Computed values

Rb$_{2}$SiAs$_{2}$ (Ibam)
functional: r²SCAN's bands fitted to HSE06's (with spin-orbit coupling)
HSE06+SOC band gap of the bands used: 1.71 eV

tin silicide SnSi (F$\bar{4}$3m), temperature: 600, bands: hse06, carriers: electrons, doping: 19
functional: r²SCAN's bands fitted to HSE06's (with spin-orbit coupling)
HSE06+SOC band gap of the bands used: 0.99 eV